Simulation summary

Boltzmann equation in r2SCAN+U gives MnPdPt2O6 [Cmmm] (temperature: 300, grain: 100) a mean width of the phonons, as a share of their frequency, at 300 K by the Boltzmann equation in r2SCAN+U of 0.85 % and a share of the lattice thermal conductivity that is tunnelling between modes at 300 K by the Boltzmann equation in r2SCAN+U of 0.65 %. Boltzmann equation in r2SCAN+U gives 2H-CuScO2 [P63/mmc] (temperature: 300) a mean width of the phonons, as a share of their frequency, at 300 K by the Boltzmann equation in r2SCAN+U of 1.32 % and a share of the lattice thermal conductivity that is tunnelling between modes at 300 K by the Boltzmann equation in r2SCAN+U of 0.84 %. Boltzmann equation in r2SCAN+U predicts that MgCoMo4O8 [F-43m] (temperature: 300) has a mean width of the phonons, as a share of their frequency, at 300 K by the Boltzmann equation in r2SCAN+U of 0.60 % and a share of the lattice thermal conductivity that is tunnelling between modes at 300 K by the Boltzmann equation in r2SCAN+U of 1.00 %.